First-principles data

| Compound | Space group | Functional | Result |
|---|---|---|---|
| YNi5Sn2 | Immm | DFT (r2SCAN) | states at the Fermi level per eV per atom of its element (Y 4d) 0.48; states at the Fermi level per eV per atom of its element (Ni 3d) 0.88; states at the Fermi level per eV per atom of its element (Sn 5s) 0.053; states at the Fermi level per eV per atom of its element (Sn 5p) 0.44 |
| Y2Al2Ge2C | I4/mmm | DFT (r2SCAN) | states at the Fermi level per eV per atom of its element (Y 4d) 0.17; states at the Fermi level per eV per atom of its element (Al 3p) 0.018; states at the Fermi level per eV per atom of its element (Ge 4s) 0.004; states at the Fermi level per eV per atom of its element (Ge 4p) 0.13; states at the Fermi level per eV per atom of its element (C 2p) 0.071 |